Compound, Symmetry, Case, Functional, Result
triclinic Ca1 Ge2 O5, P-1, 600 K, r²SCAN, lattice thermal conductivity 4.0 W/(m K); monoisotopic lattice thermal conductivity 4.0 W/(m K); κ_L at 100 nm grain size 3.4 W/(m K); thermal diffusivity of the lattice 1.2 mm²/s; isochoric heat capacity Cv 3.32 MJ/(m³ K); heat-capacity-weighted relative anharmonic linewidth (% of phonon frequency) 3.8
orthorhombic cesium praseodymium sulfate, Pnna, 300 K, r²SCAN, "κ_L,a 0.96 W/(m K); lattice thermal conductivity along the b axis 0.49 W/(m K); lattice thermal conductivity along the c axis 1.2 W/(m K)"
RbCdPO4, P21/m, at 300 K, r²SCAN, lattice thermal conductivity 1.2 W/(m K); monoisotopic lattice thermal conductivity 1.2 W/(m K); κ_L at 100 nm grain size 1.1 W/(m K); thermal diffusivity of the lattice 0.62 mm²/s; isochoric heat capacity Cv 1.94 MJ/(m³ K); heat-capacity-weighted relative anharmonic linewidth (% of phonon frequency) 6.8
orthorhombic Gd3 O6 Sc1, Cmc2_1, 300 K, r²SCAN, lattice thermal conductivity 4.0 W/(m K); monoisotopic lattice thermal conductivity 4.0 W/(m K); κ_L at 100 nm grain size 2.5 W/(m K); thermal diffusivity of the lattice 1.7 mm²/s; isochoric heat capacity Cv 2.40 MJ/(m³ K); heat-capacity-weighted relative anharmonic linewidth (% of phonon frequency) 2.5